Computed values

1. Lu<sub>5</sub>ScHf<sub>2</sub>N<sub>8</sub> (space group Immm): PET-OMat-S (machine-learned potential) arithmetic mean of the Voigt and Reuss shear moduli 152.8 GPa, E<sub>VRH</sub> 365.7 GPa, highest Γ-point phonon frequency of the simulation cell 599.9 1/cm, mixing energy relative to Sc<sub>3</sub>HfN<sub>4</sub> and Lu<sub>3</sub>HfN<sub>4</sub> in the Cmmm structure 12.43 meV atom⁻¹, Hill-averaged Poisson ratio 0.196, polycrystalline longitudinal sound velocity 5.958 km s⁻¹
2. Y<sub>3</sub>AlSe<sub>2</sub> (space group Immm): PET-MAD-S 1.6 (machine-learned potential) arithmetic mean of the Voigt and Reuss shear moduli 45.13 GPa, E<sub>VRH</sub> 109.5 GPa, Hill-averaged Poisson ratio 0.213, polycrystalline longitudinal sound velocity 5.045 km s⁻¹, v<sub>t</sub> (polycrystal) 3.046 km s⁻¹, elastic Debye temperature θ<sub>D</sub> 339.8 K